Calculated properties

ZnAl2SnP4 (space group I-42m) by HSE06 -> min[E_CB2(k) − E_CB1(k)] for k near the CBM (HSE06, up to 5 eV) 0.09 eV
Sr3Sn2O7 (space group Cmc21), carriers: electrons by HSE06 -> min[E_CB2(k) − E_CB1(k)] for k near the CBM (HSE06, up to 5 eV) 1.80 eV